* Cu3In2 (P-3m1): PBEsol unit cell volume 81.82 Å³, number of formula units Z 1
* Co4GeSi3 (R3): LDA unit cell volume (hexagonal axes) 257.0 Å³, number of formula units Z 3, volume per atom 10.71 Å³
* WMo2Se3Te3 (Cm): HSE06+D3 unit cell volume 408.5 Å³, number of atoms in the cell 18, volume per atom 22.70 Å³
* Mg4SnSb (P4/mmm): vdW-DF2 unit cell volume (6 atoms) 172.9 Å³